Within r2SCAN meta-GGA, rhombohedral Ni3S2 is found to have a mean Bader charge (Ni) of 0.43 e and a mean Bader charge (S) of -0.64 e. TaRu3 (space group I4/mmm) was studied in r2SCAN meta-GGA, where its plasma energy equals 6.1 eV, its root mean square Fermi speed equals 0.46 ×10⁶ m/s, its coupling weighted logarithmic mean phonon energy equals 17 meV, its coupling weighted root mean square phonon energy equals 18 meV, its lambda times mean square phonon energy equals 240 meV² and its phonon energy below which half of lambda lies equals 17 meV. Al2 Pd2 Ti3 (space group R-3m) was studied in r2SCAN meta-GGA (remark: metallic, and in good metals electrons carry most of the heat), where its bulk over shear modulus equals 3.35, its longitudinal sound speed equals 5.45 km/s, its transverse sound speed equals 2.52 km/s, its mean sound speed equals 2.84 km/s, its Debye temperature equals 337 K and its minimum lattice thermal conductivity equals 0.93 W/(m K). Within r2SCAN+U, FeNbO3F (space group P21/m) is found to have a hole mass (along b) of 15 m_e. Within r2SCAN meta-GGA, MnP-type RhAs ([001] axis strained uniaxially by +0.8%) is found to have a longest distance from As to its first shell of neighbours of 2.646 Å and a mean transverse strain of -0.263 %. Within r2SCAN+rVV10, C19H12N2O2 (space group C222_1) is found to have a field gradient Vzz (O) of -16.5 ×10²¹ V/m², a field gradient's asymmetry (O) of 0.11, a quadrupole coupling size (O) of 10.2 MHz and a highest NQR line (O) of 3.05 MHz. Cu6 Ge1 Se8 Ti1 (space group F-43m) was studied in r2SCAN meta-GGA, where its states at the Fermi level per eV per atom of its element (Cu 3d) equals 0.87, its states at the Fermi level per eV per atom of its element (Ti 3d) equals 0.66, its states at the Fermi level per eV per atom of its element (Ge 4s) equals 0.010, its states at the Fermi level per eV per atom of its element (Ge 4p) equals 0.032 and its states at the Fermi level per eV per atom of its element (Se 4p) equals 0.90. C10H16N2O2 (space group P-1) (0.5 GPa) was studied in r2SCAN+D3(BJ), where its lowest optical phonon at the zone centre (negative if imaginary) equals 79.38 cm⁻¹.